Simulation summary

[r²SCAN+rVV10] TiSe₂ in R3̄m: C11 = 113 GPa, C12 = 25.2 GPa, C13 = 10.1 GPa, C33 = 39.1 GPa, C44 = 4.5 GPa, C14 = -1.1 GPa
[HSE06] Tl4Y3NpS8 in R-3m: calculated band gap = 2.07 eV
[HSE06+SOC] HfPdSi in Pnma: intrinsic Seebeck coefficient along the c axis at 300 K = 14 μV K⁻¹, intrinsic Seebeck coefficient along the c axis at 600 K = 1 μV K⁻¹, intrinsic Seebeck coefficient along the c axis at 900 K = -14 μV K⁻¹
[r²SCAN+rVV10] Zr₂SeS₃ in C2/m: C46 = -23.3 GPa
[r2SCAN] Si in Imma: energy above hull (E_hull) = 78 meV atom⁻¹, E_coh = 4.59 eV per atom, calculated density = 2.25 g/cm³; vs experimental value: Si (diamond type, Fd-3m): density = 2.33 g/cm³; Si (diamond, Fd-3m): cohesive energy = 456 kJ/mol, or 4.73 eV per atom
[r²SCAN shifted to the HSE06 gap] Cd₂Pd₃O₈ in R3̄m: calculated E_onset − Eg = 0.20 eV, lowest photon energy with direct absorption coefficient α_dir ≥ 10 μm⁻¹ = 3.32 eV, direct-transition absorption coefficient α(589 nm) = 0.00 per μm, ideal solar cell efficiency for a 0.5 μm thick absorber with direct absorption only = 6.5 %
[r2SCAN] BaMg2Sn2 in I4/mmm: mean ε2 over 800–2500 nm (interband only, no Drude term) = 13
[PBEsol] In₅AlP₅As in P3m1, on the lattice of In5AlP5Sb: calculated band gap = 0.23 eV
[LDA] ZrNb3Al2C2 in P3m1, (11-20) surface, 7.8 Å film: electronic DOS in a window of about ±0.2 eV centered on the Fermi energy = 0.627 states/eV per atom
[r2SCAN] CaRh₂GaSi in I4mm: shear elastic modulus = 58.8 GPa, tensile modulus = 150 GPa, Poisson's ratio (μ) = 0.28, calculated density = 6.57 g/cm³, B = 112 GPa, universal anisotropy factor AU = 0.33
[r²SCAN+rVV10] C₂₁H₁₄BrNO in P1̄: atomic volume = 10.1 Å^3/atom
[HSE06] MgZn₄HgO₆ in C2: calculated band gap = 1.63 eV
[r²SCAN+rVV10] PbAc₂S₄ in I4̄2d: energy above hull (E_hull) = 0.0 meV atom⁻¹, E_coh = 5.32 eV per atom, calculated density = 7.23 g/cm³, DFT+SOC formation energy = -1.982 eV per atom
[r2SCAN] Pd3PtCu in P21/m: Pd 4d PDOS at EF (states/eV/Pd atom) = 1.04, Pt 5d PDOS at EF (states/eV/Pt atom) = 1.42, Cu 3d PDOS at EF (states/eV/Cu atom) = 0.36
[r²SCAN+rVV10] Sc(NH₃)Br₃ in P1̄: energy above hull (E_hull) = 0.0 meV atom⁻¹, E_coh = 3.79 eV per atom, calculated density = 3.28 g/cm³
[PET-OMat-S (machine-learned potential)] Al₆PAs₅ in P4̄m2: lowest optical-branch frequency at the BZ center (negative for an imaginary mode) = 64.67 cm⁻¹, Tr(κL)/3 at 300 K = 45.81 W/mK, lattice thermal conductivity κ⊥ (normal to c) at 300 K = 50.96 W/mK, c-axis κ_lat at 300 K = 35.50 W/mK, direction-averaged lattice contribution to the thermal conductivity at 300 K with every element isotopically pure = 45.81 W/mK